First-principles data

At the r²SCAN level, orthorhombic TiZrO4 [Pmn2_1, no. 31] shows a unit cell volume (12 atoms) of 227.2 Å³ and a volume per atom of 18.93 Å³.

At the r²SCAN level, orthorhombic Zn3MgSTe2Se [Pmm2, no. 25] shows a unit cell volume of 205.7 Å³ and a number of atoms in the cell of 8.

According to LAK, InSe [I4/mcm] has a unit cell volume (Z = 8) of 497.5 Å³.

According to GGA-PBE, HgZnSe2 [R3m] has a volume of the unit cell (hexagonal axes, 24 atoms) of 650.2 Å³.

According to r2SCAN+rVV10, Y2SnSb [Cmcm] has a unit cell volume of 455.7 Å³ and a number of atoms in the cell of 16.

According to PET-OMAD-S (machine-learned potential), rhombohedral Zr2CN [R-3m, no. 166] has a unit cell volume (hexagonal axes, 12 atoms) of 147.0 Å³.

At the r²SCAN level, tetragonal Ga2MnSe4 [I-4, no. 82] shows a unit cell volume (14 atoms) of 352.5 Å³ and a volume per atom of 25.18 Å³.

According to r2SCAN+U+rVV10, tetragonal MnRb2Br4 [I4/mmm, no. 139] has a cell volume of 474.9 Å³ and a number of formula units Z of 2.

According to HSE, monoclinic Ni3PdTi2HfP4 [Pm, no. 6] has a volume of the unit cell (Z = 1) of 154.7 Å³.

At the r²SCAN level, Au2CdGeS3Te [Cm] shows a unit cell volume of 398.8 Å³, a number of formula units Z of 2 and a volume per atom of 24.92 Å³.

At the r²SCAN level, cubic Co3ScC [Pm-3m, no. 221] shows a unit cell volume of 56.25 Å³, a number of atoms in the cell of 5 and a volume per atom of 11.25 Å³.

According to r²SCAN, fluorite-type CoSi2 [Fm-3m, no. 225] has a cell volume V (12 atoms) of 150.0 Å³.